{"formula": "MnPtS₄", "sg": "C2/m", "xc": "r2SCAN+rVV10", "Mn–S nearest-neighbor distance [Å]": 2.35, "Pt–S nearest-neighbor distance [Å]": 2.38}
{"formula": "LaPTe", "sg": "Pnma", "xc": "r2SCAN+rVV10", "distance between nearest phosphorus atoms [Å]": 2.47, "La–P nearest-neighbor distance [Å]": 3.01, "La–Te nearest-neighbor distance [Å]": 3.19}